* MoO2 (space group Pnma): HSE06 calculated band gap Eg 1.6 eV
* MnPdPt2 (space group P4/mmm): r²SCAN electric field gradient Vzz at Mn -0.62 ×10²¹ V/m², asymmetry parameter of the electric field gradient at Mn 0.00, magnitude of the Mn quadrupole coupling constant 4.91 MHz, position of the highest-frequency peak in the manganese NQR spectrum 1.47 MHz, asymmetry parameter of the electric field gradient at Pd 0.00
* NiSbO2Cl (space group P21/m): r²SCAN+U+rVV10 maximum spin moment within an atomic sphere 1.67 μB
* CsCl-type HoRh: HSEsol (remark: 4f moments left out) net spin moment 0.0 μB per atom
* Zr3IrAu2Al3 (space group P-62m): r²SCAN electric field gradient Vzz at Zr -4.63 ×10²¹ V/m², asymmetry parameter of the electric field gradient at Zr 0.54, magnitude of the Zr quadrupole coupling constant 19.7 MHz, position of the highest-frequency peak in the zirconium NQR spectrum 5.63 MHz, electric field gradient Vzz at Al -1.33 ×10²¹ V/m², asymmetry parameter of the electric field gradient at Al 0.18
* TaIr2Cu (space group I4/mmm), +0.8% biaxial strain in the (001) plane: PBEsol (remark: without LO-TO splitting) highest phonon wavenumber at q = 0 (without LO–TO splitting) 205 cm-1
* PdSe2Br6 (space group P-1), external pressure of 4 GPa: rVV10 (remark: without LO-TO splitting) highest phonon wavenumber at q = 0 (without LO–TO splitting) 263 cm-1
* CuGaTeSe (space group Pmm2): r²SCAN B0 61 GPa
* HfZrVN2 (space group R3m): r²SCAN phonon-limited basal-plane resistivity at 300 K 57.88 micro-ohm cm, c-axis resistivity due to electron-phonon scattering at 300 K 23.14 micro-ohm cm, electron-phonon coupling constant λ 0.620, electron mean free path at 300 K 3.639 nm
* Hf5ZrN6 (space group C2/m): r²SCAN DOS at the Fermi level 0.29 per eV per atom
* YAuSi (space group Pmmm): r²SCAN R(450 nm) 41 %, R(550 nm) 42 %, R(633 nm) 44 %, R(650 nm) 45 %
* gahnite (ZnAl2O4): HSE06 valence band complexity factor Nv*K* from HSE06 9.7, minimum effective mass of holes over all directions at the HSE06 level 1.82 m_0, HSE06-calculated hole mass mh along the highest-mass direction 1.82 m_0, min[E_VB1(k) − E_VB2(k)] for the top two valence bands near the VBM (HSE06) 0.00 eV, assured hole Fermi surface complexity factor (HSE06) 7.9, assured valence-band density of states effective mass at the HSE06 level 6.80 m_0
* WCoB (space group Pnma), double counting: fixed, bands: r2scan, kelvin: 600: r²SCAN+DMFT at 600 K with a fixed double counting smaller of the magnetic-ion shares of the valence and conduction band edge states in DMFT, taken as 0 when no gap exists or a wide band sets it 0.00 %
* a-Nb2O5-SiO2-TiO2 (molar ratio 46:42.3:11.7): r²SCAN+rVV10 (remark: a learned potential made the glass) density ρ 3.606 g/cm^3, modulus of elasticity 60.438 GPa, mean coordination of the cations 5.005, mean bond distance 1.859 angstrom, formation energy -2.891 eV/atom
* SrMgB2O5 (space group P21/c), O interstitial (O_i): r²SCAN with HSE06 band edges (remark: further charges may be stable) (0/-1) thermodynamic transition level above the valence band edge 2.42 eV, (0/-1) thermodynamic transition level below the conduction band edge 4.20 eV, (-1/-2) thermodynamic transition level above the valence band edge 2.70 eV, (-1/-2) thermodynamic transition level below the conduction band edge 3.93 eV
* In2AlAsSe3 (space group Cm), holes: HSE06 with spin–orbit coupling thermopower at 300 K for a doping level of 1e+18 cm⁻³ 575 μV K⁻¹, thermopower at 300 K for a doping level of 1e+19 cm⁻³ 377 μV K⁻¹, thermopower at 300 K for a doping level of 1e+20 cm⁻³ 184 μV K⁻¹, thermopower at 300 K for a doping level of 1e+21 cm⁻³ 36 μV K⁻¹
* Sr6Mg2N (space group Fm-3m), neutral vacancy on the Sr sublattice (V_Sr), 36-atom host supercell: r²SCAN average outward movement of the atoms coordinating the defect site 0.227 angstrom, maximum atomic displacement in the host lattice 0.274 angstrom
* Cu2MgSiSeS3 (space group Cm): r²SCAN ω_max 527 cm-1, highest zone-center longitudinal optical phonon frequency 527 cm-1, DOS-weighted average phonon frequency ωav 229 cm-1, Debye temperature θD from the average phonon frequency 440 K, largest gap in the phonon spectrum 70 cm-1, E_ZPE 42.6 meV/atom
* Bi3ScSe3Te3 (space group R3m): HSE06+D3(BJ) calculated Eg (direct) 1.215 eV
* PbFCl-type PrOCl, holes: HSE06 (PF/τ)_max (300 K) 41 ×10¹⁰ W/(m K² s), (PF/τ)_max (600 K) 58 ×10¹⁰ W/(m K² s), (PF/τ)_max (900 K) 66 ×10¹⁰ W/(m K² s)
* DyMg2Cr3S8 (space group R-3m): r²SCAN formation energy -1.4 eV/atom
* BaAg2SnSeS3 (space group P1): r²SCAN+rVV10 elastic constant C11 62.6 GPa, elastic constant C12 31.4 GPa, elastic constant C13 32.6 GPa, elastic constant C22 57.7 GPa, elastic constant C23 32.2 GPa, elastic constant C33 78.4 GPa
* MoPt2-type VPt2, (0 0 1) face, Pt termination above V: r²SCAN mean in-plane tensile surface stress 3.1 N/m
* WMoN2 (space group Amm2): PBEsol formation energy -0.4 eV/atom